First-principles data

Ta5Mo3AsSe15 [Cm]
functional: r2SCAN+rVV10
cell volume V: 1032 Å³
number of atoms in the cell: 48
volume per atom: 21.51 Å³